Calculated properties

Ag<sub>2</sub>Ga<sub>2</sub>TeSe<sub>3</sub> in C2, temperature: 300 | PET-MAD, anharmonic (SCPH), at 300 K, on a structure that the potential relaxed and DFT didn't | equilibrium volume at 300 K (SCPH, MLIP) 26.45 A^3/atom | vibrational entropy at 300 K by SCPH in a learned potential 336.0 J/(mol K)
LaGa<sub>3</sub>B<sub>4</sub>O<sub>12</sub> in R32, temperature: 300 | PET-MAD, anharmonic (SCPH), at 300 K, on a structure that the potential relaxed and DFT didn't | equilibrium volume at 300 K (SCPH, MLIP) 10.00 A^3/atom | vibrational entropy at 300 K by SCPH in a learned potential 296 J/(mol K)
Sc<sub>3</sub>Ni<sub>5</sub>Cu<sub>7</sub>Cd<sub>3</sub> in P6<sub>3</sub>mc, temperature: 300 | PET-MAD, anharmonic (SCPH), at 300 K, on a structure that the potential relaxed and DFT didn't | equilibrium volume at 300 K (SCPH, MLIP) 13.93 A^3/atom | vibrational entropy at 300 K by SCPH in a learned potential 594 J/(mol K)
Ni<sub>6</sub>Pd<sub>8</sub>In in Fmmm, temperature: 300 | PET-OMat, anharmonic (SCPH), at 300 K, on a structure that the potential relaxed and DFT didn't | equilibrium volume at 300 K (SCPH, MLIP) 14.03 A^3/atom | vibrational entropy at 300 K by SCPH in a learned potential 525 J/(mol K)
TiNb4Mo3 in P4/mmm, temperature: 300 | PET-MAD, anharmonic (SCPH), at 300 K, on a structure that the potential relaxed and DFT didn't | equilibrium volume at 300 K (SCPH, MLIP) 17.20 A^3/atom | vibrational entropy at 300 K by SCPH in a learned potential 256.8 J/(mol K)
Hf<sub>2</sub>(CN<sub>2</sub>)N<sub>2</sub> in P-3m1, temperature: 300 | PET-OMAD, anharmonic (SCPH), at 300 K, on a structure that the potential relaxed and DFT didn't | equilibrium volume at 300 K (SCPH, MLIP) 12.21 A^3/atom | vibrational entropy at 300 K by SCPH in a learned potential 129.5 J/(mol K)